DFT results

## SrMg2N2 (space group P-3m1), Sr vacancy
r2SCAN with HSE06 band edges results
remark: further charges may be stable
unpaired electrons (charge -1): 1
unpaired electrons (charge -2): 0.00

## trirutile-type MgTa$_2$O$_6$, tantalum-on-magnesium antisite (TaMg)
r2SCAN with HSE06 band edges results
remark: further charges may be stable
unpaired electrons (charge +3): 0.00
unpaired electrons (charge +2): 1
unpaired electrons (charge +1): 0.00

## Ca$_3$B$_2$N$_4$ (space group Pnnm), lithium atom occupying a calcium lattice site (LiCa), site 4g at 0.25 0.24 0
r2SCAN with HSE06 band edges results
remark: further charges may be stable
unpaired electrons (charge 0): 1
unpaired electrons (charge -1): 0.00

## changchengite (BiIrS), phosphorus atom occupying a sulfur lattice site (PS)
r2SCAN with HSE06 band edges results
unpaired electrons (charge 0): 1
unpaired electrons (charge -1): 0.00

## andalusite (Al$_2$SiO$_5$), silicon self-interstitial (Si$_\text{i}$)
r2SCAN with HSE06 band edges results
unpaired electrons (charge -3): 1

## Na$_2$Ta$_4$O$_{11}$ (space group R-3c), oxygen vacancy (VO), site 36f at 0.03 0.28 0.53
r2SCAN with HSE06 band edges results
remark: further charges may be stable
unpaired electrons (charge +2): 0.00
unpaired electrons (charge +1): 1
unpaired electrons (charge 0): 0.00

## LN-type ZnTiO$_3$, titanium vacancy (VTi)
r2SCAN with HSE06 band edges results
unpaired electrons (charge +2): 0.00
unpaired electrons (charge +1): 1
unpaired electrons (charge -4): 0.00

## GaAlTe2 (space group P-6m2), Te vacancy, site 2i at 2/3 1/3 0.14
r2SCAN+rVV10 with HSE06 band edges results
remark: further charges may be stable
unpaired electrons (charge 0): 0.00
unpaired electrons (charge -1): 1